Calculated properties

## orthorhombic In4Pd2SrY (space group Amm2)
DFT (r2SCAN) results
real part of the dielectric function at 633 nm: -1.4
imaginary dielectric function ε2(633 nm): 19

## UBi (space group R-3m)
r2SCAN+rVV10 results
real part of the dielectric function at 633 nm: 8.2
imaginary dielectric function ε2(633 nm): 10

## monoclinic CSe5Ta4 (space group C2/m)
DFT (r2SCAN) results
real part of the dielectric function at 633 nm: 7.2
imaginary dielectric function ε2(633 nm): 15

## tetragonal TiV8 (space group I4/mmm)
DFT (r2SCAN) results
real part of the dielectric function at 633 nm: 0.52
imaginary dielectric function ε2(633 nm): 27

## ScPdPt6 (space group P4/mmm)
DFT (r2SCAN) results
real part of the dielectric function at 633 nm: -5.4
imaginary dielectric function ε2(633 nm): 26

## tetragonal Mo2NbTi (space group P4/mmm)
DFT (r2SCAN) results
real part of the dielectric function at 633 nm: -2.9
imaginary dielectric function ε2(633 nm): 20

## orthorhombic Au4Ga4Mg3 (space group Immm)
DFT (r2SCAN) results
real part of the dielectric function at 633 nm: -15
imaginary dielectric function ε2(633 nm): 20

## orthorhombic Au3BaZn2 (space group Cmcm)
DFT (r2SCAN) results
real part of the dielectric function at 633 nm: -9.1
imaginary dielectric function ε2(633 nm): 17